Calculated properties

According to r2SCAN, Y4SiAsSe2 (P2/m) has a colour parameter L* of 63, a CIELAB a* of 1, a b* value of 1 and a CIELAB chroma of 2.
According to r2SCAN, Sr3Pt3Al (Cmcm) has a colour parameter L* of 73, a CIELAB a* of 4, a b* value of 9 and a CIELAB chroma of 10.
At the r2SCAN level, CaRh2P2 (P-3m1) shows a colour parameter L* of 73, a CIELAB a* of -1, a b* value of -6 and a CIELAB chroma of 6.
At the r2SCAN+rVV10 level, La4Y3ScTe8 (R-3m) shows a colour parameter L* of 52, a CIELAB a* of 17, a b* value of 16 and a CIELAB chroma of 24.
According to r2SCAN, Hf2Zr6Pd3Ag (P4/mmm) has a colour parameter L* of 82, a CIELAB a* of 2, a b* value of 2 and a CIELAB chroma of 3.
According to r2SCAN+rVV10, La8Ir3Te4S (R-3m) has a colour parameter L* of 66, a CIELAB a* of -3, a b* value of -9 and a CIELAB chroma of 9.
According to r2SCAN, ScHfFe2 (P4/mmm) has a colour parameter L* of 78, a CIELAB a* of 4, a b* value of 6 and a CIELAB chroma of 7.
At the r2SCAN level, YPt6Sn (P4/mmm) shows a colour parameter L* of 80, a CIELAB a* of 3, a b* value of -5 and a CIELAB chroma of 5.
At the r2SCAN level, Ta2WMo8 (C2/m) shows a colour parameter L* of 81, a CIELAB a* of 1, a b* value of 0.00 and a CIELAB chroma of 1.
At the r2SCAN level, Nb2WMo6 (C2/m) shows a colour parameter L* of 82, a CIELAB a* of 1, a b* value of -1 and a CIELAB chroma of 1.
According to r2SCAN, MgHfIr2 (P4/mmm) has a colour parameter L* of 80, a CIELAB a* of 0.00, a b* value of 11 and a CIELAB chroma of 11.
According to r2SCAN, ScCu5In7 (Imm2) has a colour parameter L* of 88, a CIELAB a* of -1, a b* value of 0.00 and a CIELAB chroma of 1.
According to r2SCAN, LaPd4In8 (I4/mmm) has a colour parameter L* of 81, a CIELAB a* of -1, a b* value of 5 and a CIELAB chroma of 5.
According to r2SCAN, strontium digallide (SrGa2) (P6/mmm) has a colour parameter L* of 72, a CIELAB a* of 13, a b* value of 11 and a CIELAB chroma of 17.
According to r2SCAN, CuPdSe4 (C2/m) has a colour parameter L* of 88, a CIELAB a* of -1, a b* value of 2 and a CIELAB chroma of 2.
According to r2SCAN, LaRhGa2Si (Imm2) has a colour parameter L* of 78, a CIELAB a* of -3, a b* value of 2 and a CIELAB chroma of 3.